First-principles data

Q: What does DFT (r2SCAN) give for BaSrMgTaO6 [F-43m]?
A: The bare conduction-electron plasma energy E$_p$ is 1.80 eV, the energy of the lowest plasmon mode is 1.25 eV, the photon-energy span of the clear window above the plasmon is 3.99 eV, the fraction of incident sunlight absorbed by an opaque specimen is 81 %, the light transmittance τ$_v$ of a 10 nm layer is 98 % and the average interband ε₂ between 800 and 2500 nm is 2.0.

Q: What does r²SCAN+rVV10 give for a-Ge$_{33}$Te$_{47}$Se$_{20}$ (remark: a learned potential made the glass)?
A: The average Ge Born effective charge Z* is 2.13 e, the average Se Born effective charge Z* is -1.72 e and the average Te Born effective charge Z* is -0.78 e.

Q: What does hybrid DFT (HSE06) give for AcAlIO$_6$ [P312, trigonal]?
A: The largest absolute integrated magnetization in any O atomic sphere is 0.13 μB and the largest absolute integrated magnetization in any I atomic sphere is 0.11 μB.

Task: estimate the DFT (r2SCAN) result for CsC$_3$ON$_3$ [P2$_1$/c, monoclinic].
Answer: N 2p PDOS per atom integrated over occupied states 3.3 and centroid of the occupied N 2p PDOS (E$_{VBM}$ = 0) -4.33 eV

Q: What does DFT (r2SCAN) give for the (111) facet of TiW [Fd$\bar{3}$m, cubic] (terminated by Ti over W)?
A: The work function φ is 3.52 eV.

Q: What does r²SCAN+U give for HgNiCoF$_6$ [P$\bar{3}$1c, trigonal]?
A: The F 2p PDOS per atom integrated over occupied states is 5.7 and the centroid of the occupied F 2p PDOS (E$_{VBM}$ = 0) is -3.95 eV.

Q: What does DFT (r2SCAN) give for Sr2Mg3ZnSn4 [P-4m2]?
A: The bare conduction-electron plasma energy E$_p$ is 4.41 eV, the smallest principal Drude plasma energy ħω_p is 0.72 eV, the energy of the lowest plasmon mode is 11.70 eV, the fraction of incident sunlight absorbed by an opaque specimen is 45 %, the light transmittance τ$_v$ of a 10 nm layer is 18 % and the hyperbolic window width is 0.86 eV.

Task: estimate the r²SCAN+rVV10 result for C$_{14}$H$_{16}$N$_2$O$_4$ [Pc, monoclinic].
Answer: E$_{form}$ -0.29 eV per atom

Q: What does DFT-PBEsol give for the (100) facet of TiNiGe$_2$ [P4/nmm, tetragonal] (5.5 Å slab)?
A: The surface energy γ is 1.89 J/m^2.

Task: estimate the MS1 result for Mg3La3Pt2Pd [P-62m].
Answer: calculated band gap 0.00 eV

Q: What does DFT (r2SCAN) give for MoGaGe [P3$_2$12, trigonal]?
A: The density of states at the Fermi level is 0.62 per eV per atom.

Q: What does hybrid DFT (HSE06) give for C5Si3 [Cm]?
A: The volume is 9.1 Å³ per atom.

Q: What does DFT (r2SCAN) give for gamma''-NbNi$_3$ (remark: metallic, and in good metals electrons carry most of the heat)?
A: The κ$_e$ (Wiedemann–Franz, 300 K) is 66 W m⁻¹ K⁻¹, the B/G is 2.39, the longitudinal wave velocity is 6.22 km s⁻¹, the transverse acoustic velocity is 3.22 km s⁻¹, the average sound velocity is 3.61 km s⁻¹, the Θ$_D$ is 469 K and the minimum lattice thermal conductivity is 1.3 W m⁻¹ K⁻¹.

Task: estimate the r²SCAN+DMFT at 600 K with a fixed double counting result for Co2FeNb3Te6 [P31m] (double counting: fixed, bands: r2scan, kelvin: 600).
Answer: magnetic-ion character at the poorer band edge in DMFT, set to 0 if gapless or if a wide band determines the gap 0.00 %

Q: What does DFT (r2SCAN) give for Sc$_5$Ru$_4$Ir [P4/mmm, tetragonal]?
A: The L* value is 69, the CIELAB a* is -6, the CIELAB b* is 0.00 and the C*$_{ab}$ is 6.

Task: estimate the DFT (r2SCAN) result for the (011) facet of Lu$_3$TaO$_7$ [C222$_1$, orthorhombic].
Answer: surface ionization potential (IP) 6.32 eV

Q: What does DFT (r2SCAN) give for barium tungsten oxide (BaWO$_4$) [P2$_1$/c, monoclinic] (at 600 kelvin)?
A: The intragrain lattice thermal conductivity along a for a grain size of 100 nm is 0.91 W m⁻¹ K⁻¹, the b-axis lattice thermal conductivity of a single 100 nm grain is 1.0 W m⁻¹ K⁻¹ and the lattice thermal conductivity along the c axis within a single 100 nm grain is 0.73 W m⁻¹ K⁻¹.

Q: What does r²SCAN+rVV10 give for Ce$_2$Sm$_2$C$_2$I$_2$Br$_3$ [C2/m, monoclinic]?
A: The E$_{form}$ is -1.50 eV per atom.

Task: estimate the HSE12s result for the (101) facet of CoCuSn$_4$ [P4/mmm, tetragonal] (10.8 Å slab) (remark: doubtful: the cells may be in different spin or electronic states, so their differences needn't come from the stated change).
Answer: work function φ 4.46 eV

Task: estimate the r²SCAN+rVV10 result for NaTlPaCl$_6$ [P$\bar{3}$1c, trigonal].
Answer: EFG V$_{zz}$ (Cl) 3.21 ×10²¹ V/m², η$_Q$(Cl) 0.71, unsigned quadrupole coupling constant (QCC) of Cl 6.35 MHz and maximum chlorine nuclear quadrupole resonance (NQR) frequency 3.43 MHz

Q: What does r²SCAN+U give for the (112) facet of CrVO4-type vanadium(III) orthophosphate (terminated by O over O, from the bulk band edges)?
A: The surface EA is 5.07 eV.

Q: What does r²SCAN+rVV10 give for C$_{15}$H$_{10}$BrFO$_3$S [P$\bar{1}$, triclinic]?
A: The E$_{form}$ is -0.20 eV per atom.

Task: estimate the r²SCAN+rVV10 with HSE06 band edges result for the SiO$_2$(101) (P4$_1$2$_1$2)/trigonal HfSe$_2$(0001) heterointerface.
Answer: valence band discontinuity ΔE$_v$ (positive if higher in the film) -3.85 eV and conduction band discontinuity ΔE$_c$ (positive if higher in the film) 2.71 eV

Task: estimate the DFT (r2SCAN) result for TaFeP$_2$ [Pnma, orthorhombic].
Answer: saturation magnetic polarisation J$_s$ 0.40 T and spin polarization of the density of states at the Fermi level -38 %

Task: estimate the DFT (r2SCAN) result for YRhZnGe$_2$ [I$\bar{4}$m2, tetragonal].
Answer: real part of the relative permittivity at 633 nm -0.86 and imaginary part of the relative permittivity at 633 nm 20

Task: estimate the DFT (r2SCAN) result for Sr$_2$Mg$_{12}$Pt$_7$ [P$\bar{6}$, hexagonal].
Answer: bare plasma frequency ω$_{pl}$ 3.87 eV, √⟨v_F²⟩ 5.93 ×10⁵ m/s, ρ$_0$ × λ 20.8 ×10⁻¹⁶ Ω m², minimum unscreened plasma frequency 3.58 eV, plasma frequency along the direction where it is highest 4.41 eV and best-axis ρλ 15.8 ×10⁻¹⁶ Ω m²

Q: What does r²SCAN+rVV10 give for C$_{18}$H$_{12}$CuN$_6$S$_4$ [P$\bar{1}$, triclinic]?
A: The B/G is 2.80, the longitudinal wave velocity is 3.67 km s⁻¹, the transverse acoustic velocity is 1.81 km s⁻¹, the average sound velocity is 2.03 km s⁻¹, the Θ$_D$ is 261 K and the minimum lattice thermal conductivity is 0.76 W m⁻¹ K⁻¹.

Q: What does hybrid DFT (HSE06) give for Al on Zr's site in Cs2ZrF6 [P-3m1] (remark: further charges may be stable)?
A: The (0/1−) thermodynamic transition level above the valence band edge is 2.34 eV and the (0/1−) thermodynamic transition level below the conduction band edge is 6.88 eV.

Task: estimate the r²SCAN+U+rVV10 shifted to the HSE06 gap result for CsTlFe$_2$Cl$_8$ [C2/m, monoclinic].
Answer: refractive index in the long-wavelength limit 1.78, optical permittivity ε$_{opt}$ 3.18, 589 nm refractive index 1.85, long-wavelength Δn 0.050, birefringence at 589 nm 0.060 and Abbe coefficient 14

Q: What does DFT (r2SCAN) give for SrCu$_4$Sn$_2$ [I4/mcm, tetragonal]?
A: The real part of the relative permittivity at 633 nm is 5.1 and the imaginary part of the relative permittivity at 633 nm is 18.

Task: estimate the r²SCAN with HSE06 band edges result for a zinc antisite on the phosphorus site ($\mathrm{Zn_{P}}$) in NaZnP [P4/nmm, tetragonal].
Answer: unpaired electron count at charge +2 1, unpaired electron count at charge 0 1, unpaired electron count at charge -2 1 and unpaired electron count at charge -3 0.00

Task: estimate the DFT (r2SCAN) result for CaMgSi$_2$N$_4$ [I$\bar{4}$, tetragonal].
Answer: softest optical mode frequency at q = 0 (negative if unstable) 198.8 cm⁻¹, average high-frequency dielectric constant 4.483, directionally averaged long-wavelength refractive index 2.117 and n$_e$ − n$_o$ 0.025